With PET-OMAD-S (machine-learned potential), we obtain for SrAgSBr in P4/nmm a unit-cell volume (8 atoms) of 193.4 Å³ and a volume per atom of 24.17 Å³.
With PET-OMat-S (machine-learned potential), we obtain for Al2LuLaO6 in R32, rhombohedral a volume of the unit cell (hexagonal axes, 30 atoms) of 319.7 Å³.
Calculations on Au2Pt3La in R3m, rhombohedral with DFT-LDA yield a unit-cell volume (hexagonal axes) of 324.4 Å³ and a number of atoms in the cell of 18.
With r2SCAN+rVV10, we obtain for BiN in P4/nmm, tetragonal a unit cell volume of 77.68 Å³ and a number of atoms in the cell of 4.
With r2SCAN+rVV10, we obtain for CdMg3S4 in P-43m, cubic a unit cell volume of 184.8 Å³ and a number of formula units Z of 1.
With r2SCAN meta-GGA, we obtain for Am in Fm-3m, cubic a unit cell volume (4 atoms) of 135.0 Å³.
With PET-OMat-S (machine-learned potential), we obtain for Ag3Ba2SrAsSb2 in Amm2 a unit cell volume of 524.6 Å³, a number of atoms in the cell of 18 and a volume per atom of 29.15 Å³.
Calculations on In2CuAgAu2 in P-4m2, tetragonal with r2SCAN-L yield a unit-cell volume of 129.2 Å³, a number of atoms in the cell of 6 and a volume per atom of 21.53 Å³.